First-principles data

Formula; Space group; Case; Method; Remark; Result; lab value
TiGaSi; Cmcm; uniaxially strained by +1.6% along [010], zero transverse strain; DFT-HSE06; -; "DOS within ~0.2 eV of E_F 0.363 states/eV per atom; energy difference ΔE with respect to the unstrained lattice 2.359 meV atom⁻¹; uniaxial stress (+ tensile, − compressive) 3.058 GPa"; -
FeNi4; I4/m; -; TM; -; "DOS within ~0.2 eV of E_F 1.176 states/eV per atom; DOS spin polarization near E_F -73.20 %; largest atomic spin magnetic moment 2.800 μ_B"; -
Ba2LaAg6; -; (10-10) film, film thickness ca. 7 Å, Miller–Bravais indices {11-20} in the hexagonal parent, Cd substitution at the outermost Ag positions; DFT-r2SCAN; doubtful; DOS within ~0.2 eV of E_F 0.917 states/eV per atom; -
ScRhPtSn; I-4m2; biaxially strained by +3% in the (110) plane; DFT (LDA); -; "DOS within ~0.2 eV of E_F 0.534 states/eV per atom; mean carrier speed at the Fermi energy 2.596 10⁵ m/s"; -
NbAu2; P6/mmm; pressurized to 12 GPa; vdW-DF-cx; -; "DOS within ~0.2 eV of E_F 0.297 states/eV per atom; mean carrier speed at the Fermi energy 6.557 10⁵ m/s"; -
SrYZn2Ga2; P-3m1; (11-20) slab, 4.4 Å thick; DFT-HSE06; doubtful; DOS within ~0.2 eV of E_F 0.496 states/eV per atom; -
lanthanum ferrite; Imma; -; BEEF-vdW; -; "DOS within ~0.2 eV of E_F 0.556 states/eV per atom; DOS spin polarization near E_F -49.83 %; largest atomic spin magnetic moment 3.164 μ_B"; LaFeO3 (orthorhombic perovskite, Pnma): ordered moment 4.4 μB (for Fe, neutron diffraction)
CoCu5; P4/mmm; lattice fixed to that of CoPt5; DFT-PBEsol; -; "DOS within ~0.2 eV of E_F 0.739 states/eV per atom; DOS spin polarization near E_F -51.59 %; largest atomic spin magnetic moment 1.865 μ_B"; -
K2NaZnF6; -; (110) film, thickness t ≈ 9 Å; PBEsol+D3(BJ); -; DOS within ~0.2 eV of E_F 0.787 states/eV per atom; -
In2SiO; I-42d; -; DFT (LDA); -; DOS within ~0.2 eV of E_F 0.104 states/eV per atom; -
YMgAl4; F-43m; lattice fixed to that of CaMgAl4; DFT (LDA); -; DOS within ~0.2 eV of E_F 0.716 states/eV per atom; -
EuAgSn3; I4mm; -; DFT-r2SCAN; -; "DOS within ~0.2 eV of E_F 0.312 states/eV per atom; DOS spin polarization near E_F 21.14 %; largest atomic spin magnetic moment 7.013 μ_B"; -
ZrBiSe; Immm; -; MS-PBEl; -; DOS within ~0.2 eV of E_F 0.249 states/eV per atom; -
Ga4As3N; Pm-3m; -; DFT (LDA); doubtful; DOS within ~0.2 eV of E_F 0.500 states/eV per atom; -
TiPdIn; P-62m; (10-10) slab, 4.4 Å thick; vdW-DF; -; "DOS within ~0.2 eV of E_F 1.114 states/eV per atom; DOS spin polarization near E_F 21.28 %; largest atomic spin magnetic moment 0.533 μ_B"; -
YCu2Ga2; P4/nmm; -; DFT (LDA); doubtful; DOS within ~0.2 eV of E_F 0.507 states/eV per atom; -
Ga2Se2Te; R-3m; biaxially strained by -0.5% in the (0001) plane; DFT (LDA); -; "DOS within ~0.2 eV of E_F 0.287 states/eV per atom; energy difference ΔE with respect to the unstrained lattice 0.475 meV atom⁻¹; mean in-plane stress σ_∥ (positive = tensile) -0.683 GPa"; -
Ta3W4Mo2; P-3m1; -; SCAN+rVV10; -; DOS within ~0.2 eV of E_F 0.451 states/eV per atom; -
Fe3Pt2Pd3; P-4m2; -; WC; -; "DOS within ~0.2 eV of E_F 0.913 states/eV per atom; DOS spin polarization near E_F -52.37 %; largest atomic spin magnetic moment 3.012 μ_B"; -
Cu5Zn2Al; I4/mmm; -; DFT-r2SCAN; -; "DOS within ~0.2 eV of E_F 0.260 states/eV per atom; G_VRH 47.78 GPa; Young's modulus (Voigt–Reuss–Hill average) 128.9 GPa; elastic tensor component C11 178.5 GPa; elastic tensor component C12 111.6 GPa; elastic tensor component C13 135.5 GPa"; -
D1a MoNi4; -; biaxially strained by -2% in the (110) plane; DFT (LDA); -; DOS within ~0.2 eV of E_F 0.973 states/eV per atom; -
Pd5Sn; C2/m; (010) plane strained biaxially by +3%, remaining dimensions unchanged; OFR2; -; DOS within ~0.2 eV of E_F 0.778 states/eV per atom; -
ZrSn2; I4/mcm; -; vdW-DF2; -; DOS within ~0.2 eV of E_F 0.530 states/eV per atom; -
Pb3Si5; I-42m; -; r²SCAN+rVV10; -; DOS within ~0.2 eV of E_F 0.020 states/eV per atom; -